DFT results

Task: estimate the r2SCAN with HSE06 band edges result for a crystalline W3NbC4/a-HfO2 stack, interfacial oxygen 2 nm⁻² (remark: a learned potential made the glass; doubtful).
Answer: hole barrier 3.081 eV

Q: What does r2SCAN with HSE06 band edges give for AlPt on amorphous Al2O3 (remark: a learned potential made the glass; doubtful)?
A: The hole barrier is 4.08 eV.

Task: estimate the r2SCAN with HSE06 band edges result for an AuMg/a-SiO2 stack (remark: a learned potential made the glass; doubtful).
Answer: hole barrier 5.70 eV

Task: estimate the r2SCAN+rVV10 with HSE06 band edges result for Pnma Ru4Si3(001) on Cmc21 Bi2GeO5(110) (remark: this method failed a lab check: a barrier's change between two metals on one substrate).
Answer: hole barrier 3.09 eV

Q: What does r2SCAN with HSE06 band edges give for a crystalline MoNbC2/a-HfSiO4 stack, interfacial oxygen 2 nm⁻² (remark: a learned potential made the glass; doubtful)?
A: The hole barrier is 2.97 eV.

Q: What does r2SCAN with hybrid band edges give for an a-La0.9Y0.1O1.09N0.27/4H-SiC stack (remark: a learned potential made the glass)?
A: The hole barrier is 0.291 eV.

Task: estimate the r2SCAN with hybrid band edges result for amorphous Si0.6Zr0.4O1.71N0.19 on 4H-SiC (remark: a learned potential made the glass).
Answer: hole barrier 2.049 eV

Q: What does r2SCAN with hybrid band edges give for amorphous Tb2O3 on Ge(001) (remark: a learned potential made the glass; this method failed its lab check; 4f levels left out)?
A: The hole barrier is 2.32 eV and the photoemission threshold is 3.04 eV.

Task: estimate the r2SCAN with hybrid band edges result for an a-Sc0.7Ge0.3O1.65/GaN stack (remark: a learned potential made the glass).
Answer: hole barrier 1.179 eV

Q: What does r2SCAN with HSE06 band edges give for a ReW/a-Al2O3 stack (remark: a learned potential made the glass; doubtful)?
A: The hole barrier is 4.34 eV.

Q: What does r2SCAN with HSE06 band edges give for crystalline Ta3V on amorphous HfO2 with 4.5 O/nm² between them (remark: a learned potential made the glass; doubtful)?
A: The hole barrier is 3.926 eV.

Q: What does r2SCAN+rVV10 with HSE06 band edges give for Fm-3m YP(100) on I23 Bi12GeO20(110) (remark: this method failed a lab check: a barrier's change between two metals on one substrate)?
A: The hole barrier is 2.50 eV.